Computed values

LaGaTe2 in P21/m was studied in HSE06, with r²SCAN's spin-orbit correction, where its calculated band gap Eg in the photovoltaic cell equals 1.45 eV.
Within HSE06, with r²SCAN's spin-orbit correction, Li₂HgSnSe₄ in Pmn2₁ (light: lamp, lifetime: 1, gap: HSE06, bands: semilocal) is found to have a calculated band gap Eg in the photovoltaic cell of 1.80 eV. As measured, Li2HgSnSe4 (Pmn21) has a band gap of 1.93 eV (single crystal).